Rb₂ZnH₄ in Pnma by r2SCAN -> single-axis rms displacement u_rms (Rb, 298 K) 0.158 Å, single-axis rms displacement u_rms (Zn, 298 K) 0.135 Å, single-axis rms displacement u_rms (H, 298 K) 0.215 Å
Ca₂MnN₃ in P1̄ by r2SCAN -> single-axis rms displacement u_rms (Ca, 298 K) 0.087 Å, single-axis rms displacement u_rms (Mn, 298 K) 0.065 Å, single-axis rms displacement u_rms (N, 298 K) 0.090 Å
La₃Au₃Sb₄ in I4̄3d by r²SCAN+rVV10 -> single-axis rms displacement u_rms (La, 298 K) 0.087 Å, single-axis rms displacement u_rms (Au, 298 K) 0.099 Å, single-axis rms displacement u_rms (Sb, 298 K) 0.084 Å
rock-salt rubidium fluoride in Fm3̄m by r2SCAN -> single-axis rms displacement u_rms (Rb, 298 K) 0.137 Å, single-axis rms displacement u_rms (F, 298 K) 0.147 Å
Eu(OH)I in C2/m by r2SCAN -> single-axis rms displacement u_rms (Eu, 298 K) 0.135 Å, single-axis rms displacement u_rms (O, 298 K) 0.136 Å, single-axis rms displacement u_rms (H, 298 K) 0.215 Å, single-axis rms displacement u_rms (I, 298 K) 0.144 Å
CoS2 in Pa-3 by r2SCAN -> single-axis rms displacement u_rms (Co, 298 K) 0.065 Å, single-axis rms displacement u_rms (S, 298 K) 0.067 Å
Sr₂YCu₂AlO₇ in Ima2 by r2SCAN -> single-axis rms displacement u_rms (Sr, 298 K) 0.087 Å, single-axis rms displacement u_rms (Y, 298 K) 0.069 Å, single-axis rms displacement u_rms (Cu, 298 K) 0.073 Å, single-axis rms displacement u_rms (Al, 298 K) 0.070 Å, single-axis rms displacement u_rms (O, 298 K) 0.090 Å
AgCu₂TaSe₄ in P4̄2m by r²SCAN+rVV10 -> single-axis rms displacement u_rms (Ag, 298 K) 0.152 Å, single-axis rms displacement u_rms (Cu, 298 K) 0.129 Å, single-axis rms displacement u_rms (Ta, 298 K) 0.090 Å, single-axis rms displacement u_rms (Se, 298 K) 0.113 Å
YMnAlO₅ in Pbam by r²SCAN+U -> single-axis rms displacement u_rms (Y, 298 K) 0.058 Å, single-axis rms displacement u_rms (Mn, 298 K) 0.051 Å, single-axis rms displacement u_rms (Al, 298 K) 0.057 Å, single-axis rms displacement u_rms (O, 298 K) 0.067 Å
Cu3Mo2O9 in P-1 by r2SCAN -> single-axis rms displacement u_rms (Cu, 298 K) 0.103 Å, single-axis rms displacement u_rms (Mo, 298 K) 0.090 Å, single-axis rms displacement u_rms (O, 298 K) 0.128 Å
Sr₂ZnAsN in P2₁/m by r2SCAN -> single-axis rms displacement u_rms (Sr, 298 K) 0.093 Å, single-axis rms displacement u_rms (Zn, 298 K) 0.093 Å, single-axis rms displacement u_rms (As, 298 K) 0.094 Å, single-axis rms displacement u_rms (N, 298 K) 0.095 Å
LaNi₂Si in R3̄m by r2SCAN -> single-axis rms displacement u_rms (La, 298 K) 0.101 Å, single-axis rms displacement u_rms (Ni, 298 K) 0.089 Å, single-axis rms displacement u_rms (Si, 298 K) 0.089 Å